DFT results

Ba2MnS3 (space group Pnma, No. 62), temperature: 300 by Boltzmann equation in PBEsol => phonon ⟨Γ/ω⟩ at 300 K (PBEsol, BTE) 1.86 %, ratio of off-diagonal to total phonon thermal conductivity at 300 K in a PBEsol BTE calculation 6.02 %